## Rh2Y2Zn in C2/c
r²SCAN results
closest Rh–Zn contact distance: 2.56 Å
closest Y–Rh contact distance: 2.84 Å

## titanite-type AlCaFO4Si, holes
r2SCAN + SOC results
Seebeck coefficient S at T = 600 K and doping concentration 1e+18 cm⁻³: 783 μV/K
Seebeck coefficient S at T = 600 K and doping concentration 1e+19 cm⁻³: 585 μV/K
Seebeck coefficient S at T = 600 K and doping concentration 1e+20 cm⁻³: 388 μV/K
Seebeck coefficient S at T = 600 K and doping concentration 1e+21 cm⁻³: 204 μV/K